With DFT (r2SCAN), we obtain for YAcBi$_{2}$O$_{6}$ [R3] a m$_{n}$* parallel to the (001) plane of 1.2 m_e and an effective electron mass in the c direction of 0.79 m_e.
Calculations on Ta$_{3}$W$_{2}$Rh [P4/mmm] with DFT (r2SCAN) yield a DOS(E$_{F}$) (with SOC) of 0.69 per eV per atom and a cohesive energy per atom with spin-orbit coupling (SOC) of 7.41 eV atom⁻¹.
Calculations on Sc$_{6}$Sn$_{2}$B [Fm$\bar{3}$m] with DFT (r2SCAN) yield a Curie transition temperature of 165 K, a magnetic ordering temperature in the mean-field approximation of 216 K, a Curie–Weiss θ of 180 K and a spin-wave bandwidth of 869 meV.
Calculations on TiIr$_{3}$ (100) deposited on PbSe (100) with r²SCAN+rVV10 yield a minimum distance across the interface d$_{min}$ of 2.47 Å.
Calculations on AgCa2GaSe4 [I-42m] with PET-OMat-S+D3(BJ) (machine-learned potential) yield a lowest zone-center optical phonon frequency (negative if imaginary) of 30.90 1/cm.
Calculations on BaCuV$_{2}$O$_{7}$ [Pnma] with r²SCAN+U yield a heat of formation of -2.38 eV atom⁻¹.
With hybrid DFT (HSE06), we obtain for zinkosite (ZnSO$_{4}$) a calculated smallest valence-to-conduction band separation at the same k-point of 6.32 eV and a calculated band-gap energy (incl. SOC) of 6.24 eV.
Calculations on Hg$_{3}$AsI$_{3}$ [Pm] with mBJ yield a calculated E$_{gap}$ of 0.93 eV.